Calculated properties

Compound	Method	Remark	Result
glassy Ge30Sb8Te27Se35	r²SCAN+rVV10	a learned potential made the glass	harmonic specific heat at 100 K 0.197 kJ/(kg K); harmonic specific heat at 150 K 0.228 kJ/(kg K); harmonic specific heat at 200 K 0.243 kJ/(kg K); harmonic specific heat at 250 K 0.251 kJ/(kg K); harmonic specific heat at 300 K 0.255 kJ/(kg K); harmonic specific heat at 400 K 0.260 kJ/(kg K)
glassy 40.2In2O3·34.6Ga2O3·12.1Al2O3·13.1ZnO	r²SCAN+rVV10	a learned potential made the glass	harmonic specific heat at 100 K 0.186 kJ/(kg K); harmonic specific heat at 150 K 0.275 kJ/(kg K); harmonic specific heat at 200 K 0.344 kJ/(kg K); harmonic specific heat at 250 K 0.397 kJ/(kg K); harmonic specific heat at 300 K 0.436 kJ/(kg K); harmonic specific heat at 400 K 0.486 kJ/(kg K)
glassy 36.8La2O3·52.9HfO2·10.3Bi2O3	r²SCAN+rVV10	a learned potential made the glass	harmonic specific heat at 100 K 0.143 kJ/(kg K); harmonic specific heat at 150 K 0.200 kJ/(kg K); harmonic specific heat at 200 K 0.241 kJ/(kg K); harmonic specific heat at 250 K 0.270 kJ/(kg K); harmonic specific heat at 300 K 0.289 kJ/(kg K); harmonic specific heat at 400 K 0.313 kJ/(kg K)
glassy 80.2ZnO·15.6Ga2O3·4.2In2O3	r²SCAN+rVV10	a learned potential made the glass	harmonic specific heat at 500 K 0.553 kJ/(kg K); harmonic specific heat at 600 K 0.569 kJ/(kg K)